Calculated properties

When KOs2O6 (space group Fd-3m) is calculated with hybrid DFT (HSE06), the sizes of the largest moments within atomic spheres (Os) is 0.98 μB. We ran r2SCAN+rVV10 on BaCeAg<sub>2</sub>Br<sub>8</sub> (space group P-1, no. 2) and found that its energy above hull is 67 meV/atom, its cohesive energy is 3.52 eV/atom and its density is 4.81 g/cm³. We ran DFT (r2SCAN) on SrPuO<sub>2</sub>Cl (space group P2<sub>1</sub>/m, no. 11) and found that its site moments (Pu) is 4.12 μB. When cesium auride oxide (Cs<sub>3</sub>AuO) (space group P6<sub>3</sub>/mmc, no. 194) is calculated with r2SCAN+rVV10, the bulk over shear modulus is 2.94, the longitudinal sound speed is 1.92 km/s, the transverse sound speed is 0.93 km/s, the mean sound speed is 1.04 km/s, the Debye temperature is 94 K and the minimum lattice thermal conductivity is 0.19 W/(m K). We ran DFT (r2SCAN) on La<sub>2</sub>Pd<sub>6</sub>SnB (space group R-3m, no. 166) and found that its resistivity times mean free path along worst axis is 30.5 ×10⁻¹⁶ Ω m². We ran r2SCAN shifted to the HSE06 gap on Mg2PaOsO8 (space group Cmmm) and found that its calculated onset above band gap is 0.45 eV, its onset of direct absorption at 10 per μm is 1.95 eV and its efficiency of an ideal solar cell 0.5 μm thick by direct absorption is 19.0 %. When Zr2Cr4Si5 (space group Ibam) is calculated with DFT (r2SCAN), the field gradient Vzz (Zr) is -3.14 ×10²¹ V/m², the field gradient's asymmetry (Zr) is 0.43, the quadrupole coupling size (Zr) is 13.3 MHz and the highest NQR line (Zr) is 3.87 MHz. We ran DFT (r2SCAN) on a (001) slab of lead dioxide (PbO<sub>2</sub>) (space group Pnma, no. 62) (outermost layer half a layer of O, subsurface Pb, half a layer of O, 2 O, Pb, Pb, 2 O and 2 O) and found that its surface energy is 0.59 J/m². We ran hybrid DFT (HSE06) on K<sub>2</sub>NaLiTe<sub>2</sub> (space group Ibam, no. 72) and found that its calculated least direct gap is 3.09 eV, its calculated band gap with spin-orbit coupling is 2.83 eV and its calculated least direct gap with spin-orbit coupling is 2.83 eV. When PtCuAu<sub>2</sub> (space group P4mm, no. 99) is calculated with DFT (r2SCAN), the states at the Fermi level per eV per atom of its element (Pt 5d) is 0.46, the states at the Fermi level per eV per atom of its element (Cu 3d) is 0.16 and the states at the Fermi level per eV per atom of its element (Au 5d) is 0.096. We ran HSE06 + SOC on Bi<sub>2</sub>Se<sub>2</sub>S (space group Immm, no. 71) and found that its undoped conductivity over relaxation time (a, 300 K) is 0.049 ×10¹⁸ per Ω m s, its undoped conductivity over relaxation time (a, 600 K) is 0.51 ×10¹⁸ per Ω m s, its undoped conductivity over relaxation time (a, 900 K) is 1.8 ×10¹⁸ per Ω m s, its undoped conductivity over relaxation time (b, 300 K) is 0.50 ×10¹⁸ per Ω m s, its undoped conductivity over relaxation time (b, 600 K) is 4.2 ×10¹⁸ per Ω m s and its undoped conductivity over relaxation time (b, 900 K) is 12 ×10¹⁸ per Ω m s. When Ruddlesden-Popper barium orthostannate is calculated with DFT (r2SCAN), the vibrational free energy (50 K) is 49 meV/atom, the vibrational free energy (100 K) is 46 meV/atom, the vibrational free energy (200 K) is 32 meV/atom, the vibrational free energy (298 K) is 9 meV/atom, the vibrational free energy (600 K) is -101 meV/atom and the vibrational free energy (1000 K) is -305 meV/atom.